crystal, symmetry, method, formation energy [eV/atom]
Nb₇O₁₁Si₂, P3̄m1, DFT-PBEsol, -2.23
Cu₂Se₄SiZn, Pmn2₁, DFT-PBE, -0.40
Be₃Ca₃O₁₂W₂, Ia3̄d, DFT (r2SCAN), -2.91
ordered La₂Mg₀.₅Zn₂.₅, P4/m, DFT-PBE, -0.26